Simulation summary

We ran r2SCAN on Ni4Th4Si7 (#63) and found that its volume of the unit cell is 1065 Å³ and its number of formula units Z is 4.
When BiInCdMg (#47) is calculated with vdW-DF-C09, the volume of the unit cell (4 atoms) is 100.7 Å³.
We ran r2SCAN on HoO2H (#31) and found that its volume of the unit cell is 90.80 Å³, its number of formula units Z is 2 and its volume per atom is 11.35 Å³.
We ran PET-OMAD-S (machine-learned potential) on Ta2Si (#140) and found that its volume of the unit cell (12 atoms) is 189.8 Å³.
We ran PET-OMat-S (machine-learned potential) on ZnAlSbTe (R3m) and found that its volume of the unit cell (hexagonal axes, Z = 3) is 358.8 Å³.
We ran r2SCAN on LiBaIn2P3 (P63/mmc) and found that its volume of the unit cell is 352.9 Å³, its number of atoms in the cell is 14 and its volume per atom is 25.21 Å³.
When Pb2BaI6 (#162) is calculated with r2SCAN+rVV10, the volume of the unit cell (9 atoms) is 409.6 Å³.
We ran MACE-MPA-0 (machine-learned potential) on TaZrC2 (#25) and found that its volume of the unit cell is 50.15 Å³, its number of atoms in the cell is 4 and its volume per atom is 12.54 Å³.
We ran r2SCAN+D4+SOC on Hg2Mg2STe3 (#25) and found that its volume of the unit cell is 249.6 Å³ and its number of formula units Z is 1.
When SnPbCdSe3 (#156) is calculated with BLYP, the volume of the unit cell is 176.4 Å³, the number of formula units Z is 1 and the volume per atom is 29.41 Å³.
When CuAu3 (#221) is calculated with HSE06, the volume of the unit cell (4 atoms) is 65.18 Å³ and the volume per atom is 16.29 Å³.
When PbCdSnTe3 (P3m1) is calculated with r2SCAN, the volume of the unit cell is 190.4 Å³ and the number of formula units Z is 1.